Computed values

[r²SCAN+rVV10] In2SrAs2 (#194), at a temperature of 300 K: 50% quantile of the κL-weighted phonon frequency distribution for a 100 nm grain size = 61 1/cm, 90% quantile of the κL-weighted phonon frequency distribution for a 100 nm grain size = 127 1/cm
[LAK] CaCl2-type CaBr2: calculated smallest valence-to-conduction band separation at the same k-point = 5.21 eV